First-principles data

[derived from AMSET without the carriers' screening of phonons (r2SCAN's bands fitted to HSE06's, with spin-orbit coupling), and from the phonons' Boltzmann equation (r2SCAN+rVV10)] AgInMg2Te4 (I-42m, tetragonal): ZT_max (p-type, T = 300 K, calculated κph) = 0.088